{"formula": "HfPTe", "sg": "Immm", "xc": "HSE06", "calculated E_gap with SO coupling [eV]": 0.00}
{"formula": "Sr2Mg3AlSn4", "sg": "P-4m2, No. 115", "xc": "r2SCAN", "calculated E_gap with SO coupling [eV]": 0.00}
{"formula": "MgHf2Zr", "sg": "P4mm", "xc": "r2SCAN", "calculated E_gap with SO coupling [eV]": 0.00}
{"formula": "YPdPtIn", "sg": "P63mc, No. 186", "xc": "r2SCAN", "calculated E_gap with SO coupling [eV]": 0.00}
{"formula": "VCrIrAl", "sg": "F-43m", "xc": "r2SCAN", "calculated E_gap with SO coupling [eV]": 0.00}
{"formula": "Ba3V1.8Nb0.2O8", "sg": "R-3m, No. 166", "case": "random solid solution", "xc": "HSE06", "calculated E_gap with SO coupling [eV]": 5.40, "calculated minimum direct band gap [eV]": 5.62, "calculated band-gap bowing [eV]": 0.98}
{"formula": "NbPdTe5", "sg": "Pnma, No. 62", "xc": "HSE06", "calculated E_gap with SO coupling [eV]": 0.00}
{"formula": "Sc2HfCo2", "sg": "C2/c, No. 15", "xc": "r2SCAN", "calculated E_gap with SO coupling [eV]": 0.00}
{"formula": "cubic Laves phase YbCo2", "xc": "r2SCAN", "calculated E_gap with SO coupling [eV]": 0.00}
{"formula": "AgInTe1.8S0.2", "sg": "I-42d", "case": "random alloy", "xc": "HSE06", "calculated E_gap with SO coupling [eV]": 0.82, "calculated band-gap bowing [eV]": 0.71, "optical bowing coefficient including spin–orbit interaction [eV]": 0.64}
{"formula": "Hf2Pd9Te", "sg": "P4/mmm", "xc": "r2SCAN", "calculated E_gap with SO coupling [eV]": 0.00}
{"formula": "ScMn5Pt6", "sg": "Cmmm, No. 65", "xc": "r2SCAN", "calculated E_gap with SO coupling [eV]": 0.00}
{"formula": "ScHf3Ir12", "sg": "P4/mmm, No. 123", "xc": "r2SCAN", "calculated E_gap with SO coupling [eV]": 0.00}
{"formula": "YZrTaN3", "sg": "P21/m, No. 11", "xc": "r2SCAN", "calculated E_gap with SO coupling [eV]": 0.00}
{"formula": "YbBi2", "sg": "Cmcm, No. 63", "xc": "r²SCAN+rVV10", "calculated E_gap with SO coupling [eV]": 0.00}
{"formula": "Li2PbIrBr8", "sg": "P2/m", "xc": "r²SCAN+rVV10", "calculated E_gap with SO coupling [eV]": 0.00}
{"formula": "CuAmBr6", "sg": "C2/m, No. 12", "xc": "r²SCAN+U+rVV10", "calculated E_gap with SO coupling [eV]": 0.08}
{"formula": "Ca0.508Ba0.492O", "sg": "Fm-3m, No. 225", "case": "random solid solution", "xc": "HSE06", "calculated E_gap with SO coupling [eV]": 3.87}
{"formula": "PtGeTe", "sg": "Pmn21, No. 31", "xc": "HSE06", "calculated E_gap with SO coupling [eV]": 0.00}
{"formula": "Hf2Ga", "sg": "I4/mcm, No. 140", "xc": "r2SCAN", "calculated E_gap with SO coupling [eV]": 0.00, "observed": "band gap = 0 eV (C16 (Al2Cu type), a metal, no gap)"}
{"formula": "Ca4PtSn3", "sg": "Pmm2, No. 25", "xc": "r2SCAN", "calculated E_gap with SO coupling [eV]": 0.00}
{"formula": "CaPtGe3", "sg": "I4mm, No. 107", "xc": "r2SCAN", "calculated E_gap with SO coupling [eV]": 0.00}
{"formula": "Mg3Ag3Sn", "sg": "P63/m, No. 176", "xc": "r2SCAN", "calculated E_gap with SO coupling [eV]": 0.00}
{"formula": "Ti0.262Ge0.738O2", "sg": "P42/mnm, No. 136", "case": "random solid solution", "xc": "HSE06", "calculated E_gap with SO coupling [eV]": 3.55}